Computed values

Within PBE, GdTiVB6 (space group Pmma) is found to have a shear modulus of 211 GPa and a Young's modulus of 479 GPa.
Within r2SCAN, Hf1 N4 Ti1 Zr2 (space group C2/m, monoclinic) (uniaxial ε_[001] = +2%, ε⊥ = 0) is found to have a computed band gap of 0.0 eV.